DFT results

Compound & Symmetry & System & Theory & Result \\
\hline
PbSnTe$_{2}$ & R$\bar{3}$m & - & PET-OMAD-S (machine-learned potential) & lowest Γ-point phonon frequency excluding acoustic modes (imaginary reported as negative) 35.60 1/cm; average linear CTE at room temperature 32.37 10⁻⁶/K; basal-plane linear expansion coefficient α$_{⊥}$ at room temperature -1.330 10⁻⁶/K; c-axis coefficient of thermal expansion (CTE) at room temperature 99.78 10⁻⁶/K; macroscopic Grüneisen parameter at room temperature 3.024; C$_{p}$ at room temperature 107.32 J/(mol K) \\
Y$_{4}$CdHg$_{3}$ & Im$\bar{3}$m & - & PBEsol & average linear CTE at room temperature 13.38 10⁻⁶/K; macroscopic Grüneisen parameter at room temperature 1.695; C$_{p}$ at room temperature 205.68 J/(mol K); 298.15 K entropy 394.40 J/(mol K) \\
PrPdSb$_{2}$ & P4/nmm & - & r2SCAN+rVV10, harmonic, at constant volume & constant-volume heat capacity at 298 K (r2SCAN, harmonic approximation) 97.2 J/(mol K) \\
DyMgIn & P$\bar{6}$2m & - & PBEsol, quasi-harmonic to first order, at constant pressure, with the electrons' part, if any & PBEsol specific heat at constant pressure at room temperature 73.5 J/(mol K) \\
half-Heusler MgNiBi & - & - & PET-OMAD-S (machine-learned potential) & lowest Γ-point phonon frequency excluding acoustic modes (imaginary reported as negative) 157.5 1/cm; average linear CTE at room temperature 14.13 10⁻⁶/K; macroscopic Grüneisen parameter at room temperature 1.524; C$_{p}$ at room temperature 72.36 J/(mol K); 298.15 K entropy 106.77 J/(mol K) \\
calcite-type iron borate (FeBO3) & R$\bar{3}$c & - & a learned potential, quasi-harmonic to first order, at constant pressure, on a structure that the potential relaxed and DFT didn't & constant-pressure heat capacity at room temperature from a machine-learning potential 77.5 J/(mol K) \\
rock salt zirconium monoarsenide (ZrAs) & - & - & PET-OMat, quasi-harmonic to first order, at constant pressure (on a structure that the potential relaxed and DFT didn't) & constant-pressure heat capacity at room temperature from a machine-learning potential 49.0 J/(mol K) \\
Li$_{2}$ScCuSb$_{2}$ & P3m1 & element: Sb & PBEsol, harmonic & upper bound over lower bound of the lowest phononic bandgap from DFT-PBEsol (taken as 1 without a gap) 1.16; zero-point vibrational energy calculated with PBEsol 36.7 meV atom⁻¹; harmonic lattice entropy at 298 K from PBEsol phonons 192.0 J/(mol K); average Sb vibrational frequency (PBEsol) 116 1/cm; mean force constant of Sb (PBEsol) 119 N/m; single-axis r.m.s. vibration amplitude of antimony at 0 K calculated with the PBEsol functional 0.0382 Å \\
ScPdSn & P-62c & element: Sn & r2SCAN, harmonic & ratio of the frequencies just above and just below the lowest phonon gap in r2SCAN (1 for a gapless spectrum) 1; ZPVE (r²SCAN) 26.5 meV atom⁻¹; vib. entropy (298 K, r2SCAN) 110.7 J/(mol K); r2SCAN Sn-projected mean phonon frequency ⟨ω⟩ 127 1/cm; r²SCAN average force constant of tin 130 N/m; square root of the one-axis MSD of tin atoms at 0 K calculated with the r²SCAN functional 0.037 Å \\
thulium(III) sulfide (Tm2S3) & Pnma & - & self-consistent phonons (a learned potential corrected by r2SCAN, on DFT's structure as the potential relaxed it when warm) & minimum T with no imaginary phonon modes (SCPH + r²SCAN-corrected MLIP) 0.0 K; lowest static phonon frequency among unit-cell-doubling modes at 600 K from SCPH using an r²SCAN-corrected interatomic potential 36 1/cm; static frequency of the lowest Γ-point optical phonon at 600 K from SCPH with an r2SCAN-corrected potential 46 1/cm; lowest static phonon frequency in the supercell at 600 K (SCPH, r2SCAN-corrected potential) 36 1/cm; SCPH vibrational entropy S$_{vib}$ at 600 K (r2SCAN-corrected potential) 240.0 J/(mol K); vibrational free energy F$_{vib}$ at T = 600 K (SCPH, r²SCAN-corrected ML potential) -139.7 meV atom⁻¹ \\
fluorite-type copper dialuminide (CuAl2) & - & element: Al & r2SCAN, harmonic & ratio of the frequencies just above and just below the lowest phonon gap in r2SCAN (1 for a gapless spectrum) 1; ZPVE (r²SCAN) 43.2 meV atom⁻¹; vib. entropy (298 K, r2SCAN) 74.7 J/(mol K); r2SCAN Al-projected mean phonon frequency ⟨ω⟩ 256 1/cm; r²SCAN average force constant of aluminum 110 N/m; square root of the one-axis MSD of aluminum atoms at 0 K calculated with the r²SCAN functional 0.0519 Å \\
Ho$_{3}$ScAs$_{4}$ & Pm$\bar{3}$m & element: Sc & PBEsol, harmonic & upper bound over lower bound of the lowest phononic bandgap from DFT-PBEsol (taken as 1 without a gap) 1; zero-point vibrational energy calculated with PBEsol 27.2 meV atom⁻¹; harmonic lattice entropy at 298 K from PBEsol phonons 287.2 J/(mol K); average Sc vibrational frequency (PBEsol) 171 1/cm; mean force constant of Sc (PBEsol) 81 N/m; single-axis r.m.s. vibration amplitude of scandium at 0 K calculated with the PBEsol functional 0.0487 Å \\